DFT results

In the lab, Co2MnSn (Fm-3m) shows an ordered moment of 0.75 μB (L2_1, for Co) and an ordered moment of 4 μB (L2_1, for Mn).
Q: What does B3LYP give for full-Heusler Co2MnSn?
A: The spin magnetic moment μ_S on the cobalt atom is 1.68 μB and the spin magnetic moment μ_S on the manganese atom is 3.97 μB.